With vdW-DF2, we obtain for monoclinic CaF₅Pd (C2/c, #15) a cell volume V of 458.9 Å³ and a number of atoms in the cell of 28.

Calculations on monoclinic Al₃GaS₄Te₂ (Cm, #8) with PBEsol yield a cell volume V of 500.6 Å³ and a number of formula units Z of 2.

With PBEsol, we obtain for tetragonal IrPd (P4/mmm, #123) a cell volume V (2 atoms) of 28.47 Å³.

With r2SCAN, we obtain for delafossite PdCoO2 (R-3m) a cell volume V (hexagonal axes) of 122.8 Å³ and a number of formula units Z of 3.

With r2SCAN, we obtain for AuNi2In2 (I4mm) a cell volume V (Z = 2) of 169.4 Å³.

Calculations on wulfenite (MoO₄Pb) (I4₁/a, #88) with PET-MAD-S 1.6 (machine-learned potential) yield a cell volume V of 357.8 Å³, a number of atoms in the cell of 24 and a volume per atom of 14.91 Å³.

Calculations on triclinic Co₃La₄MnO₁₂ (P1̄, #2) with r2SCAN yield a cell volume V (20 atoms) of 230.6 Å³.

Calculations on monoclinic MnMoTi₂ (P2/m, #10) with PBE yield a cell volume V of 58.49 Å³, a number of atoms in the cell of 4 and a volume per atom of 14.62 Å³.

With SCAN+rVV10, we obtain for cubic PdTiZn₂ (F4̄3m, #216) a cell volume V of 226.3 Å³, a number of formula units Z of 4 and a volume per atom of 14.14 Å³.

With r2SCAN+rVV10, we obtain for rhombohedral GeTeZr₂ (R3m, #160) a cell volume V (hexagonal axes) of 269.3 Å³ and a number of atoms in the cell of 12.

Calculations on Ba2AuAg3Sn4 (P-4m2) with PET-OMAD-S (machine-learned potential) yield a cell volume V (Z = 1) of 257.0 Å³.

With r2SCAN+D3(BJ), we obtain for monoclinic Cl₄Hf (P2/c, #13) a cell volume V of 268.3 Å³, a number of formula units Z of 2 and a volume per atom of 26.83 Å³.